Calculated properties

| formula | symmetry | method | K_0 [GPa] |
|---|---|---|---|
| CuGeAsTe | Pmn2₁, orthorhombic | r2SCAN | 63 |
| Ca₃Ir₂Au intermetallic | P4/mmm, tetragonal | PBEsol | 80 |
| MgIn₂SnO₆ (magnesium indium tin oxide) | R3, rhombohedral | r2SCAN | 164 |
| PrMoO4Br | P-1 | r2SCAN | 52 |
| LiBF4 | P3121 | r2SCAN | 11 |
| Tb(NO₃)₃ | P2₁/c, monoclinic | r²SCAN+rVV10 | 28 |
| Cs₄HgGa₁₂Sb₆P₄ | I-42m, tetragonal | r2SCAN | 49 |
| Bi₂OF₄ | C2/c, monoclinic | r²SCAN+rVV10 | 65 |
| Rb₂W₃O₉(TeO₃) | P31c, trigonal | r2SCAN | 58 |
| ZrSe (zirconium selenide) | P6₃/mmc, hexagonal | r2SCAN | 117 |
| NaGeS2 | R-3m | r²SCAN+rVV10 | 57 |
| La₄Bi₂PN₂ | C2/m, monoclinic | r²SCAN+rVV10 | 38 |